First-principles data

MgZr2Al in P4/mmm
functional: DFT (r2SCAN)
electronic density of states near the Fermi level (within about 0.2 eV): 0.671 states/eV per atom
mean carrier speed at the Fermi energy: 3.505 10⁵ m/s
arithmetic mean of the Voigt and Reuss shear moduli: 41.73 GPa
Young's modulus E in the Hill approximation: 106.8 GPa
elastic stiffness constant C11: 120.0 GPa
elastic stiffness constant C12: 79.25 GPa

MoTa2NbC4 in Pmmm
functional: DFT-PBEsol
electronic density of states near the Fermi level (within about 0.2 eV): 0.396 states/eV per atom
arithmetic mean of the Voigt and Reuss shear moduli: 222.8 GPa
Young's modulus E in the Hill approximation: 549.0 GPa
Hill-averaged Poisson ratio: 0.232
polycrystalline P-wave velocity: 7.435 km/s
transverse wave speed cT in a polycrystalline solid: 4.393 km/s

AuInSb in P3m1
functional: HSEsol+SOC
electronic density of states near the Fermi level (within about 0.2 eV): 0.416 states/eV per atom
mean carrier speed at the Fermi energy: 11.45 10⁵ m/s

NbCu2 in P6/mmm
functional: WC
electronic density of states near the Fermi level (within about 0.2 eV): 0.312 states/eV per atom
mean carrier speed at the Fermi energy: 5.175 10⁵ m/s

Fe2Mn in P-3m1
functional: DFT (LDA)
electronic density of states near the Fermi level (within about 0.2 eV): 1.435 states/eV per atom
mean carrier speed at the Fermi energy: 2.612 10⁵ m/s
spin polarization near the Fermi level: 18.42 %
arithmetic mean of the Voigt and Reuss shear moduli: 100.3 GPa
Young's modulus E in the Hill approximation: 266.0 GPa
elastic stiffness constant C11: 442.4 GPa

ScO2 in I41/amd
functional: DFT (r2SCAN)
electronic density of states near the Fermi level (within about 0.2 eV): 1.447 states/eV per atom
relative energy E_rel (reference: C2/m structure): 517.2 meV/atom

In2STe2 in P2/m
functional: HSE06+D3(BJ)
electronic density of states near the Fermi level (within about 0.2 eV): 0.220 states/eV per atom

Sr5Ba in P4/mmm, on the lattice of Sr5Ca
functional: DFT-PBEsol
electronic density of states near the Fermi level (within about 0.2 eV): 1.094 states/eV per atom
arithmetic mean of the Voigt and Reuss shear moduli: 7.76 GPa
Young's modulus E in the Hill approximation: 19.77 GPa
elastic stiffness constant C11: 17.61 GPa
elastic stiffness constant C12: 13.16 GPa
elastic stiffness constant C13: 12.68 GPa

Co2FeNi3 in P4/mmm
functional: PBEsol+SOC
electronic density of states near the Fermi level (within about 0.2 eV): 1.018 states/eV per atom
maximum local spin moment: 2.484 μ_B
maximum on-site orbital magnetic moment (absolute value): 0.079 μ_B

Ta3Pd in Cmcm
functional: DFT-PBEsol
electronic density of states near the Fermi level (within about 0.2 eV): 0.857 states/eV per atom
arithmetic mean of the Voigt and Reuss shear moduli: 68.59 GPa
Young's modulus E in the Hill approximation: 185.9 GPa
Hill-averaged Poisson ratio: 0.355
polycrystalline P-wave velocity: 4.371 km/s
transverse wave speed cT in a polycrystalline solid: 2.071 km/s

Y2ZnIn in P4/mmm, +1.2% uniaxial strain along [001]
functional: LAK
electronic density of states near the Fermi level (within about 0.2 eV): 0.618 states/eV per atom
mean carrier speed at the Fermi energy: 4.006 10⁵ m/s
E(ε) − E(0): 0.460 meV/atom
σ (uniaxial, tension positive): 0.668 GPa

CoNi2Mn in R-3m
functional: DFT (r2SCAN)
electronic density of states near the Fermi level (within about 0.2 eV): 0.943 states/eV per atom
mean carrier speed at the Fermi energy: 3.123 10⁵ m/s
spin polarization near the Fermi level: -68.35 %
maximum local spin moment: 3.543 μ_B

Pd3Ag in Cmmm
functional: r2SCAN+D3(BJ)
electronic density of states near the Fermi level (within about 0.2 eV): 1.039 states/eV per atom
mean carrier speed at the Fermi energy: 3.534 10⁵ m/s

HfNb2Te6 in P-31m
functional: vdW-DF-cx
electronic density of states near the Fermi level (within about 0.2 eV): 0.619 states/eV per atom

FeCo2PdN in P4/mmm, +2.25% shear strain between [110] and [001]
functional: DFT (r2SCAN)
electronic density of states near the Fermi level (within about 0.2 eV): 0.570 states/eV per atom
spin polarization near the Fermi level: -75.01 %
maximum local spin moment: 2.938 μ_B
E(ε) − E(0): 1.408 meV/atom
shearing stress: 1.810 GPa

Ce2GeBr2 in P-3m1
functional: rev-vdW-DF2
electronic density of states near the Fermi level (within about 0.2 eV): 2.708 states/eV per atom
spin polarization near the Fermi level: 89.22 %
maximum local spin moment: 0.831 μ_B